Formula	Space group	Case	Method	Remark	Result
potassium vanadium fluoride (K$_{2}$VF$_{6}$)	C2/m	-	r²SCAN+U	-	average QTAIM atomic volume of K 18.2 Å³; average QTAIM atomic volume of V 6.4 Å³; average QTAIM atomic volume of F 14.1 Å³
HfZrPd$_{2}$Cu$_{2}$In$_{2}$	P$\bar{4}$m2	-	r2SCAN	-	Fermi-level DOS including spin-orbit effects 0.36 per eV per atom
intermetallic La$_{12}$Ru$_{3}$In$_{2}$	I4/mmm	Mössbauer hyperfine parameters of 99Ru	r2SCAN	-	mean IS (vs. metallic Ru) 0.13 mm/s
zirconium sulfide (Zr$_{2}$S)	Pnma	-	r2SCAN	-	mean atoms-in-molecules (AIM) charge on Zr 0.83 e; mean atoms-in-molecules (AIM) charge on S -1.66 e
intermetallic Pt$_{4}$Cu$_{3}$Al$_{3}$	P3m1	-	PET-OMat-S (machine-learned potential)	-	softest optical mode frequency at q = 0 (negative if unstable) 38.01 1/cm
ZrOTe	P4/nmm	F substitutional on O	r²SCAN+rVV10 with HSE06 band edges	further charges may be stable	(1+/0) CTL above the VBM 1.25 eV; (1+/0) CTL below the CBM 0.04 eV
AgCu$_{3}$Ni$_{2}$Ge$_{2}$S$_{8}$	P2	-	r2SCAN	-	maximum local magnetic moment 1.27 Bohr magnetons; magnetisation μ$_{0M}$ 0.00 T; Fermi-level spin polarization magnitude 0.00 %; energy gain of the FM state over the most stable alternative spin configuration -23.6 meV per magnetic atom
La$_{3}$SiN	P4/mbm	-	r²SCAN+rVV10	-	reflectivity at 450 nm 45 %; reflectivity at 550 nm 45 %; reflectivity at 633 nm 43 %; reflectivity at 650 nm 43 %
BaCaAs2O7	P-1	-	r2SCAN	-	bulk modulus K 60 GPa
CdGa$_{25}$P$_{25}$S	R3	-	r²SCANh	-	computed bandgap energy 2.32 eV
Rb$_{3}$Pr$_{3}$P$_{4}$S$_{16}$	P$\bar{1}$	Pr vacancy, 2i site at (0.25, 0.47, 1.0), under the growth conditions most favorable for the defect	r²SCAN+rVV10 with HSE06 band edges	further charges may be stable	charge-state +3 formation energy (E$_{F}$ at the VB maximum) 0.13 eV; charge-state +1 formation energy (E$_{F}$ at the VB maximum) 0.64 eV; charge-state 0 formation energy (E$_{F}$ at the VB maximum) 1.97 eV; charge-state -1 formation energy (E$_{F}$ at the VB maximum) 2.74 eV; charge-state -2 formation energy (E$_{F}$ at the VB maximum) 4.52 eV; charge-state -3 formation energy (E$_{F}$ at the VB maximum) 6.43 eV
C$_{12}$H$_{17}$NOZn	P$\bar{1}$	-	r²SCAN+rVV10	-	number of electrons in occupied 2p states per C atom 2.9; centre of gravity of the occupied C 2p states with respect to the top of the valence band -5.18 eV; number of electrons in occupied 2p states per O atom 4.8; centre of gravity of the occupied O 2p states with respect to the top of the valence band -4.41 eV
Li$_{2}$GaBS$_{4}$	I$\bar{4}$	-	r2SCAN	-	valence-band separation E$_{v1}$ − E$_{v2}$ 0.26 eV
lead yttrium copper sulfide (PbYCuS$_{3}$)	Pnma	-	HSE06	-	computed bandgap energy 2.53 eV
intermetallic MnFeAl	P6$_{3}$/mmc	-	r²SCAN+rVV10	-	CIELAB a* − b* -3.5
α-Li$_{3}$BN$_{2}$	-	conduction-band electrons	HSE06+SOC	-	thermoelectric power at 300 K and a carrier density of 1e+18 cm⁻³ -549 μV/K; thermoelectric power at 300 K and a carrier density of 1e+19 cm⁻³ -352 μV/K; thermoelectric power at 300 K and a carrier density of 1e+20 cm⁻³ -166 μV/K; thermoelectric power at 300 K and a carrier density of 1e+21 cm⁻³ -44 μV/K